## Al2 Ga2 La1 Sc1 (space group P-3m1, no. 164)
DFT-r2SCAN results
quadrupole coupling size (Sc): 8.31 MHz
highest NQR line (Sc): 1.78 MHz
field gradient Vzz (Ga): 4.35 ×10²¹ V/m²
field gradient's asymmetry (Ga): 0.00
quadrupole coupling size (Ga): 18.0 MHz
highest NQR line (Ga): 9.00 MHz

## Br2 Cl2 Cu1 K2 (space group Fmmm, no. 69)
r²SCAN+U+rVV10 results
quadrupole coupling size (Cu): 33.1 MHz
highest NQR line (Cu): 16.6 MHz
field gradient Vzz (Br): 28.1 ×10²¹ V/m²
field gradient's asymmetry (Br): 0.18
quadrupole coupling size (Br): 210 MHz
highest NQR line (Br): 105 MHz

## Ba1 Cl6 Cr1 Cs1 (space group P312, no. 149)
r²SCAN+U+rVV10 results
quadrupole coupling size (Ba): 61.2 MHz
highest NQR line (Ba): 30.6 MHz
field gradient Vzz (Cr): -0.22 ×10²¹ V/m²
field gradient's asymmetry (Cr): 0.00
quadrupole coupling size (Cr): 0.792 MHz
highest NQR line (Cr): 0.396 MHz

## SrPd4Ge (space group C2/m)
DFT-r2SCAN results
quadrupole coupling size (Ge): 22.7 MHz
highest NQR line (Ge): 3.69 MHz